At the DFT (r2SCAN) level, Hf2PdN in Cmcm (+2% uniaxial strain along [100]) shows a maximum first-shell Pd–neighbour separation r_max of 3.381 angstrom and an average transverse strain of -0.525 %. According to DFT (r2SCAN), MnP-type palladium monosilicide has a maximum first-shell Pd–neighbour separation r_max of 2.913 angstrom.